First-principles data

With DFT-PBEsol, we obtain for W5MoN6 [P3m1] a unit-cell volume (12 atoms) of 138.4 Å³.
Calculations on Ga3AsN2 [Cmc21] with PET-OMat-S (machine-learned potential) yield a unit-cell volume of 358.4 Å³ and a number of atoms in the cell of 24.
With PBEsol+U, we obtain for Be6 Ni1 O8 [Fm3̄m] a unit-cell volume (60 atoms) of 393.2 Å³ and a volume per atom of 6.553 Å³.
With PET-MAD-S 1.6 (machine-learned potential), we obtain for Cd2 Mg1 S2 Se1 [Imm2] a unit-cell volume (12 atoms) of 306.6 Å³.
Calculations on Ba1 Mn1 Se4 Si1 [P2₁/m] with r2SCAN+rVV10 yield a unit-cell volume (Z = 2) of 369.5 Å³.
Calculations on Na1 Pd2 S3 [P3̄m1] with DFT-r2SCAN yield a unit-cell volume (12 atoms) of 245.0 Å³.
With r2SCAN+rVV10, we obtain for PbCdIn2I6 [R3] a unit-cell volume (hexagonal axes, Z = 3) of 1252 Å³.
Calculations on Ge1 Mg1 O6 Sc2 [P6̄m2] with DFT-PBEsol yield a unit-cell volume (Z = 1) of 110.8 Å³.
With PET-MAD-S 1.6 (machine-learned potential), we obtain for NbMoCu6 [P-6m2] a unit-cell volume of 103.5 Å³ and a number of formula units Z of 1.
Calculations on fcc Hf with PET-MAD-S 1.6 (machine-learned potential) yield a unit-cell volume (4 atoms) of 89.90 Å³.
With MACE-MPA-0 (machine-learned potential), we obtain for WS2 [Pnma] a unit-cell volume of 228.2 Å³ and a number of formula units Z of 4.
Calculations on Co1 Mn1 Pd2 [I4/mmm] with PET-OMat-S (machine-learned potential) yield a unit-cell volume of 110.9 Å³ and a number of formula units Z of 2.